* CdAlGaSe₂Te₂ (#5): GGA-PBEsol cell volume V 398.8 Å³, number of atoms in the cell 14
* NaLiH₄O₂Cl₂ (#63): GGA-PBE cell volume V 525.6 Å³, number of formula units Z 4, volume per atom 13.14 Å³
* Mg₅CrAs₄ (#12): r2SCAN+rVV10 cell volume V 419.4 Å³, number of atoms in the cell 20
* VSF (#2): r2SCAN+rVV10 cell volume V (18 atoms) 268.0 Å³
* zincblende InSb: r²SCAN cell volume V 281.9 Å³, number of formula units Z 4, volume per atom 35.23 Å³
* LaGa₂Ge₂ (#164): r²SCAN cell volume V 114.0 Å³, number of atoms in the cell 5
* Zn₂GaIn (#51): MACE-MPA-0 (machine-learned potential) cell volume V 154.1 Å³, number of formula units Z 2
* TiAu₄ (#87): EAM (force field) cell volume V 174.1 Å³, number of atoms in the cell 10
* LaMn3V4O12 (C2/m): PBE+U cell volume V 434.8 Å³, number of formula units Z 2, volume per atom 10.87 Å³
* CaCu5-type LaCu₅: GGA-PBEsol cell volume V (6 atoms) 91.15 Å³
* Al₂InN₃ (#71): SevenNet-0+D3(BJ) (machine-learned potential) cell volume V (12 atoms) 117.5 Å³
* LaZnSbO (P4/nmm): r²SCAN cell volume V 171.6 Å³, number of atoms in the cell 8, volume per atom 21.45 Å³
* AlB2-type ZrB₂ (#191): HSE12s cell volume V (Z = 1) 30.39 Å³, volume per atom 10.13 Å³
* La2PdGa (P4/mmm): r²SCAN cell volume V (Z = 1) 103.2 Å³
* CsCl-type CdO: r²SCAN cell volume V (Z = 1) 24.39 Å³
* MgHg₂STeSe (#1): HISS cell volume V 171.4 Å³, number of formula units Z 1
* RhAgCu₂ (#123): GGA-PBEsol cell volume V (Z = 1) 52.69 Å³
* Rh3NiAl4 (P4/mmm): SevenNet-0 (machine-learned potential) cell volume V (8 atoms) 105.7 Å³, volume per atom 13.21 Å³
* RbBe₂F₅ (#5): r2SCAN+D4 cell volume V (16 atoms) 220.9 Å³
* fluorite TiO₂ (#225): GGA-PBEsol cell volume V (Z = 4) 108.7 Å³
* La₂Ir₂Zn (#127): r²SCAN cell volume V 226.6 Å³, number of formula units Z 2
* Mg₃Zn₃S₂Te₄ (#1): PET-OMat-S+D3(BJ) (machine-learned potential) cell volume V 323.2 Å³, number of atoms in the cell 12
* KNbOF₃ (#99): GGA-PBEsol cell volume V (6 atoms) 110.0 Å³
* Rb₂CuAuCl₂Br₄ (#139): HSE cell volume V (20 atoms) 637.8 Å³, volume per atom 31.89 Å³
* Na₂O (#225): GGA-PBE cell volume V (Z = 4) 175.0 Å³, volume per atom 14.59 Å³
* ZrMoS5 (Pm): PET-OMAD-S (machine-learned potential) cell volume V (7 atoms) 154.0 Å³
* B2 TiRh (#221): r²SCAN cell volume V (Z = 1) 29.51 Å³, volume per atom 14.76 Å³
* NiCu3 (C2/m): MACE-MPA-0 (machine-learned potential) cell volume V (8 atoms) 93.61 Å³, volume per atom 11.70 Å³
* In₅P₄Sb (#119): PBEsol+D3(BJ) cell volume V 535.3 Å³, number of atoms in the cell 20, volume per atom 26.76 Å³
* orthorhombic FeSe₂: DFT-LDA cell volume V 94.26 Å³, number of atoms in the cell 6
* Cs2AgInCl6 double perovskite (Fm-3m): GGA-PBEsol cell volume V (Z = 4) 1120 Å³
* A15 V₃Pt: DFT-LDA cell volume V 104.7 Å³, number of formula units Z 2